First-principles data

We ran r²SCAN on barium nickel antimonide (BaNi2Sb2) (I4/mmm, #139) and found that its distance to the convex hull is 20 meV atom⁻¹, its E_coh is 3.87 eV/atom, its density of states at the Fermi energy is 0.54 per eV per atom, its bare electronic specific heat coefficient γ is 6.40 mJ/(mol K²), its volumetric mass density is 7.21 g cm⁻³ and its SOC-corrected formation energy is -0.579 eV/atom.

We ran PBEsol+DMFT on Mn5Pt intermetallic (Cmmm, #65) and found that its Sommerfeld coefficient γ is 67.98 mJ/(mol K²).

When Ca2PtGa6 intermetallic (P-3m1, #164) is calculated with r²SCAN, the distance to the convex hull is 63 meV atom⁻¹, the E_coh is 3.56 eV/atom, the density of states at the Fermi energy is 0.39 per eV per atom, the bare electronic specific heat coefficient γ is 8.28 mJ/(mol K²), the volumetric mass density is 6.78 g cm⁻³ and the SOC-corrected formation energy is -0.567 eV/atom.

We ran r²SCAN on zirconium ruthenium platinum antimonide (Zr2RuPtSb2) (I-42d, #122) and found that its heat capacity at 50 K and constant volume is 40.8 J/(mol K), its heat capacity at 100 K and constant volume is 97.2 J/(mol K), its heat capacity at 200 K and constant volume is 133.2 J/(mol K), its heat capacity at 298 K and constant volume is 141.6 J/(mol K), its heat capacity at 600 K and constant volume is 147.6 J/(mol K) and its heat capacity at 1000 K and constant volume is 148.8 J/(mol K).